Calculated properties

r2SCAN meta-GGA run on palladium aluminum silicide (PdAl₄Si) [R3̄m] finished: shear modulus G = 37.2 GPa, elastic modulus (E) = 99.2 GPa, Poisson's ratio = 0.33, density = 3.84 g cm⁻³, bulk modulus B = 99.2 GPa, universal anisotropy = 1.4
PET-OMat-S (machine-learned potential) run on Fe-Ir compound FeIr₅ [Cmmm], +2.4% axial strain in the [100] direction finished: highest Γ-point phonon frequency of the simulation cell = 208.3 cm⁻¹, E_strain = 8.069 meV per atom, σ_uniaxial (tensile > 0) = 7.673 GPa
GW (G0W0 from r2SCAN) run on W₃MoTe₂Se₆ [P6̄m2] finished: computed band gap E_g = 1.10 eV
r2SCAN meta-GGA run on C49 zirconium disilicide finished: work of adhesion at the interface with Al(111) calculated with the r2SCAN functional = 1.70 J/m2, specific interfacial energy in contact with aluminum (111) using the r2SCAN functional = 0.70 J/m2, wetting ratio with the aluminum (111) surface calculated using the r²SCAN meta-GGA = 0.90